orthorhombic Ba2MgBi2 (No. 72)
functional: HSE06 + SOC
Seebeck coefficient S of the undoped material at 300 K: 75 μV/K
Seebeck coefficient S of the undoped material at 600 K: 22 μV/K
Seebeck coefficient S of the undoped material at 900 K: 4 μV/K

trigonal Cu2ScInO4 (No. 164)
functional: r²SCAN + SOC
remark: The undoped crystal's own electrons and holes change the coefficient by 10 μV/K or more up to 10¹⁹ per cm³ at 900 K, and the second set's often at heavier doping and lower temperature too. Those values hang on the gap, and on giving electrons and holes the same relaxation time. r2SCAN usually makes a gap too narrow. HSE06 gives these bands a gap of 2.10 eV
undoped thermopower at 600 K with ∇T along a: -499 μV/K
undoped thermopower at 900 K with ∇T along a: -318 μV/K
intrinsic c-axis thermopower at 600 K: -692 μV/K
intrinsic c-axis thermopower at 900 K: -445 μV/K